| formula | symmetry | method | result |
|---|---|---|---|
| orthorhombic Hf3Co3SnSb2 | Imm2, #44 | r2SCAN | cell volume (18 atoms) 331.9 Å³; volume per atom 18.44 Å³ |
| L12 VIr3 | - | PBEsol | cell volume (4 atoms) 54.71 Å³ |
| Co4HfZrSi4 | C2/m | PBEsol | cell volume 261.1 Å³; number of atoms in the cell 20; volume per atom 13.05 Å³ |
| tetragonal germanium disulfide | I-42d, #122 | r2SCAN | cell volume 289.3 Å³; number of atoms in the cell 12; volume per atom 24.11 Å³ |
| trigonal HgCd2S2Te | P3m1, #156 | PBEsol | cell volume 335.0 Å³; number of formula units Z 2 |
| monoclinic C5H5ClIN | P2_1/m, #11 | PET-OMAD-S+D3(BJ) (machine-learned potential) | cell volume (26 atoms) 341.0 Å³ |
| tetragonal MoW3Co2Ni8Cu2 | I4/mmm, #139 | PET-OMat-S (machine-learned potential) | cell volume (32 atoms) 387.1 Å³ |
| trigonal ZrTa2 | P-3m1, #164 | r2SCAN+D4 | cell volume 58.26 Å³; number of atoms in the cell 3; volume per atom 19.42 Å³ |
| cubic TiAgZnAl | F-43m, #216 | HSE06 | cell volume 253.9 Å³; number of atoms in the cell 16 |
| Zr12Ir2Te3Se | P-6 | PET-OMat-S (machine-learned potential) | cell volume (18 atoms) 387.6 Å³; volume per atom 21.53 Å³ |
| trigonal Mg2Y2LuIn | P-3m1, #164 | PBEsol | cell volume (6 atoms) 152.3 Å³ |
| rhombohedral Mg2Pb3S3Se2 | R-3m, #166 | PBEsol | cell volume (hexagonal axes, 30 atoms) 704.6 Å³; volume per atom 23.49 Å³ |
| tetragonal Ni2Co3 | I4/mmm, #139 | PBEsol | cell volume 103.7 Å³; number of atoms in the cell 10; volume per atom 10.37 Å³ |
| Ti2Ru5Ir | Amm2 | r2SCAN | cell volume (16 atoms) 224.9 Å³ |
| monoclinic Al8As7Sb | Pm, #6 | r2SCAN | cell volume 378.2 Å³; number of formula units Z 1 |
| Se | C2/m | PW91 | cell volume (6 atoms) 139.5 Å³ |
| SnGe4SiN8 | R3m | PET-OMAD-S (machine-learned potential) | cell volume (hexagonal axes, 42 atoms) 428.5 Å³; volume per atom 10.20 Å³ |
| cubic Co8Mn3FeGa4 | Pm-3m, #221 | PBEsol | cell volume 178.8 Å³; number of atoms in the cell 16 |
| orthorhombic Ta2NbVN4 | Pmm2, #25 | r2SCAN+SOC | cell volume 82.26 Å³; number of formula units Z 1; volume per atom 10.28 Å³ |
| Ga5N2P3 | R3m | r2SCAN+D3(BJ) | cell volume (hexagonal axes, Z = 3) 489.6 Å³ |
| tetragonal MgInGaS4 | I-4, #82 | r2SCAN+rVV10 | cell volume (14 atoms) 323.8 Å³ |
| AlB2-type yttrium diboride | P6/mmm, #191 | PBEsol | cell volume 35.49 Å³; number of formula units Z 1; volume per atom 11.83 Å³ |
| AgMnF3 | Pnma | r2SCAN+rVV10 | cell volume 264.0 Å³; number of atoms in the cell 20 |
| monoclinic Zn3S2F2 | C2/c, #15 | r2SCAN+rVV10 | cell volume (Z = 4) 455.3 Å³ |
| defect chalcopyrite cadmium indium telluride | I-4, #82 | rVV10 | cell volume 514.5 Å³; number of formula units Z 2; volume per atom 36.75 Å³ |
| trigonal Cr4Zn2CAs | P-3m1, #164 | PBEsol | cell volume 95.12 Å³; number of formula units Z 1 |
| rhombohedral LiLa2NbO6 | R3, #146 | MACE-MPA-0 (machine-learned potential) | cell volume (hexagonal axes) 398.3 Å³; number of atoms in the cell 30; volume per atom 13.28 Å³ |
| Ti3Fe9Si4 | I4/mmm | r2SCAN | cell volume 354.9 Å³; number of atoms in the cell 32 |
| rhombohedral ScAgTe2 | R3m, #160 | PBEsol | cell volume (hexagonal axes) 337.9 Å³; number of atoms in the cell 12 |
| triclinic C38H30N2O2 | P-1, #2 | r2SCAN+rVV10 | cell volume 676.1 Å³; number of formula units Z 1; volume per atom 9.390 Å³ |
| cubic cesium hexafluoroaluminate | Fm-3m, #225 | PBE | cell volume (40 atoms) 836.4 Å³; volume per atom 20.91 Å³ |
| CaPbSnSe3 | P3m1 | r2SCAN+rVV10 | cell volume 164.9 Å³; number of formula units Z 1 |